DFT results

Formula; Space group; Method; Result
Co7Ga; Fm-3m; r2SCAN meta-GGA; "imaginary part of the interband dielectric function at 3 eV 14; imaginary part of the interband dielectric function at 5 eV 5.6"
NiMoGe; Pnma; r2SCAN meta-GGA; "imaginary part of the interband dielectric function at 0.5 eV 73; imaginary part of the interband dielectric function at 0.75 eV 57; imaginary part of the interband dielectric function at 1 eV 37; imaginary part of the interband dielectric function at 1.25 eV 28; imaginary part of the interband dielectric function at 1.5 eV 27; imaginary part of the interband dielectric function at 2 eV 25"
AlIrCoV; F-43m; r2SCAN meta-GGA; "imaginary part of the interband dielectric function at 3 eV 23; imaginary part of the interband dielectric function at 5 eV 9.4"
Cu8Mg3Y; R3m; r2SCAN meta-GGA; "imaginary part of the interband dielectric function at 0.5 eV 158; imaginary part of the interband dielectric function at 0.75 eV 59; imaginary part of the interband dielectric function at 1 eV 39; imaginary part of the interband dielectric function at 1.25 eV 27; imaginary part of the interband dielectric function at 1.5 eV 18; imaginary part of the interband dielectric function at 2 eV 11"